Within DFT (r2SCAN), Ge3SiO8 (space group P3221) is found to have a B/G of 1.37, a longitudinal sound velocity vL of 4.65 km s⁻¹, a transverse sound velocity of 2.82 km s⁻¹, a mean acoustic wave velocity of 3.12 km s⁻¹, a θ_Debye of 392 K and a minimal lattice thermal conductivity (k_min) of 1.0 W/(m·K).